First-principles data

| formula | space group | theory | remark | electron effective mass [m_e] |
|---|---|---|---|---|
| ZnIn2SiO6 | R3 | r2SCAN | - | 0.26 |
| In₃P₂Sb | I-4m2 | r2SCAN | doubtful: the gap is so narrow that the bands may be inverted | 0.03 |
| Tl₂BiAuBr₆ | P1 | r2SCAN+rVV10 | - | 0.86 |
| RbNbH₂Cl₈ | P-1 | r2SCAN+rVV10 | - | 5.40 |
| K₃VO₃S | P2₁/m | r2SCAN | - | 6.60 |
| Bi₂TeO₅ | P2₁/c | r2SCAN | - | 2.40 |
| MgBeSn₂As₄ | I-4 | HSE06 with spin-orbit coupling where it matters, over all directions | - | 0.19 |
| tetragonal CaTiO₃ | I4/mcm | r2SCAN | doubtful | 0.84 |